Task: estimate the r2SCAN result for the 99Ru Mössbauer resonance in Ru-1212 (Ru-1212) (space group P4/mmm, No. 123).
Answer: δIS (Ru, rel. to Ru metal) 0.02 mm/s, Ru Mössbauer quadrupole coupling constant e²qQ -0.99 mm/s, electric field gradient Vzz at Ru -12.8 ×10²¹ V/m² and electric field gradient asymmetry η at the ruthenium nucleus 0.00

Task: estimate the HSE06 result for Al-site Pb (Pb_Al) in a-Al40O60 (at.%) (averaged over sites) (remark: this method missed its lab check; a learned potential made the glass).
Answer: vertical charge transition level above the VBM, charge +1 to 0 4.05 eV, EC − Et, vertical transition +1 → 0 1.42 eV, vertical charge transition level above the VBM, charge 0 to +1 0.58 eV, EC − Et, vertical transition 0 → +1 4.88 eV, vertical charge transition level above the VBM, charge 0 to -1 3.52 eV and EC − Et, vertical transition 0 → -1 1.94 eV

Task: estimate the the study of a defect in HSE06 (with r²SCAN's lattice and size correction) result for Er-site Cr (Cr_Er) in Er4Zr3O12 (space group P-1, No. 2) (remark: 4f levels left out).
Answer: donor level below the CBM (HSE06) 4.21 eV and HSE06 defect acceptor level above the VBM 3.80 eV

Q: What does r²SCAN+U+rVV10 give for CsAgMoCl6 (space group P312)?
A: The Ag local moment is -0.04 Bohr magnetons and the Mo local moment is 1.54 Bohr magnetons.